chalcopyrite zinc silicon diarsenide [#122], neutral zinc vacancy, Zn-rich conditions by DFT (r2SCAN) → formation enthalpy 2.53 eV
zirconium tungstate [#198], neutral tungsten vacancy, lattice site 4a (0.59 0.59 0.59), μ_W at the W-rich limit by DFT (r2SCAN) → formation enthalpy 12.89 eV
Ba3HfTi2O9 [#164], neutral titanium vacancy, 30-atom simulation cell, with respect to the elemental phases by hybrid DFT (HSE06) (remark: doubtful: it includes the strain energy of another functional's geometry) → formation enthalpy 17.17 eV
Ta5W2VC8 [#8], neutral tantalum vacancy (site 1 of 5), 48-atom simulation cell, with respect to the elemental phases by hybrid DFT (HSE06) (remark: doubtful: it includes the strain energy of another functional's geometry) → formation enthalpy 4.22 eV
Ti2Si [I4/mcm], neutral Si vacancy, Si-rich by DFT (r2SCAN) → formation enthalpy 3.52 eV
Y5Pt2In4 [#55], neutral platinum vacancy, Pt-rich conditions by DFT (r2SCAN) → formation enthalpy 2.75 eV
Hf4GaAlN2 [P-6m2], neutral Ga-on-Al antisite, 32-atom cell, from the pure elements by MACE-MPA-0 (machine-learned potential) → formation enthalpy -0.14 eV
elemental selenium [#19], neutral monovacancy (site 4 of 4), 32-atom simulation cell, with respect to the elemental phases by HSE06+D3(BJ) (remark: doubtful: it includes the strain energy of another functional's geometry) → formation enthalpy 0.28 eV
Ti3MoSi4 [#36], neutral boron interstitial, 32-atom simulation cell, with respect to the elemental phases by vdW-DF-C09 (remark: doubtful: it includes the strain energy of another functional's geometry) → formation enthalpy 0.99 eV
CdZn3S3Se [#28], neutral selenium vacancy, 32-atom simulation cell, with respect to the elemental phases by hybrid DFT (HSE06) (remark: doubtful: it includes the strain energy of another functional's geometry) → formation enthalpy 3.15 eV
Al5AsSb4 [#44], neutral antimony vacancy (site 1 of 2), 50-atom simulation cell, with respect to the elemental phases by DFT-PBEsol → formation enthalpy 3.29 eV
Co2FeSi [#225], neutral iron vacancy, Fe-rich conditions by DFT (r2SCAN) → formation enthalpy 1.13 eV
K2Ag2ZrS4 [#5], neutral sulfur vacancy, 36-atom simulation cell, with respect to the elemental phases by DFT (r2SCAN) (remark: doubtful: it includes the strain energy of another functional's geometry) → formation enthalpy 2.93 eV
AuCu3 [#139], neutral gold vacancy, supercell size: 32 atoms, chemical potential limit: Cu-rich by PET-MAD-S 1.6 (machine-learned potential) → formation enthalpy 1.62 eV
In2Al5As6Sb [#8], neutral antisite arsenic on the aluminum sublattice (site 2 of 5), 42-atom simulation cell, with respect to the elemental phases by vdW-DF3-opt1 (remark: doubtful: it includes the strain energy of another functional's geometry) → formation enthalpy 2.22 eV
Ba3Sb2O [#55], neutral antimony vacancy, Wyckoff site 4h, x = 0.11, y = 0.98, z = 0.5, antimony-rich growth by r²SCAN+rVV10 → formation enthalpy 1.79 eV
Ba2Au4Zn3Ga [#115], neutral gold vacancy (site 1 of 3), 30-atom simulation cell, with respect to the elemental phases by DFT-PBEsol → formation enthalpy 1.04 eV
Hf2CN [#160], neutral carbon interstitial, 28-atom simulation cell, with respect to the elemental phases by DFT (r2SCAN) → formation enthalpy 1.15 eV
Ti3ZnO [#63], neutral zinc vacancy, 30-atom simulation cell, with respect to the elemental phases by MACE-MPA-0 (machine-learned potential) → formation enthalpy 1.79 eV
MgZr5In6 [P-1], neutral In interstitial, 24-atom cell, from the pure elements by hybrid DFT (HSE06) (remark: doubtful: it includes the strain energy of another functional's geometry) → formation enthalpy 2.33 eV
Hf2NbPd9 [#123], neutral antisite niobium on the palladium sublattice (site 2 of 4), 24-atom simulation cell, with respect to the elemental phases by hybrid DFT (HSE06) (remark: doubtful: it includes the strain energy of another functional's geometry) → formation enthalpy 2.19 eV
Nb3WMn8 [#156], neutral manganese vacancy (site 3 of 4), 36-atom simulation cell, with respect to the elemental phases by PET-OMat-S (machine-learned potential) → formation enthalpy 2.07 eV
Nb3Mo3SnGe [#146], neutral antisite germanium on the molybdenum sublattice, 32-atom simulation cell, with respect to the elemental phases by DFT-PBEsol → formation enthalpy 1.40 eV
Sc4Ag2CuAl [#166], neutral antisite silver on the scandium sublattice (8-fold site), 32-atom simulation cell, with respect to the elemental phases by DFT (r2SCAN) → formation enthalpy 0.98 eV
Ti4Zn [#139], neutral antisite titanium on the zinc sublattice, supercell size: 25 atoms, chemical potential limit: Ti-rich by hybrid DFT (HSE06) (remark: doubtful: it includes the strain energy of another functional's geometry) → formation enthalpy 1.04 eV
barium iron tantalate [#123], neutral barium interstitial, 30-atom simulation cell, with respect to the elemental phases by DFT (r2SCAN) (remark: not the ground state) → formation enthalpy 8.60 eV
Mg2VO3 [#71], neutral vanadium vacancy, 48-atom simulation cell, with respect to the elemental phases by r²SCAN+rVV10 → formation enthalpy 1.00 eV
SiAsSe3 [#148], neutral arsenic vacancy, As-rich conditions by r²SCAN+rVV10 → formation enthalpy 1.50 eV
SnGe11 [#6], neutral germanium vacancy (site 5 of 11), supercell size: 24 atoms, chemical potential limit: Sn-rich by PET-OMAD-S (machine-learned potential) → formation enthalpy 2.31 eV
Ba2Ag3ZnAl4 [P-4m2], neutral Ag-on-Al antisite (site 1 of 3), 40-atom cell, from the pure elements by hybrid DFT (HSE06) (remark: doubtful: it includes the strain energy of another functional's geometry) → formation enthalpy 0.25 eV
MnCoPtZn [F-43m], neutral Mn-on-Pt antisite, 32-atom cell, from the pure elements by DFT (r2SCAN) → formation enthalpy 1.76 eV
YMn2Ge2 [#139], neutral yttrium interstitial, 25-atom simulation cell, with respect to the elemental phases by DFT (r2SCAN) → formation enthalpy 4.65 eV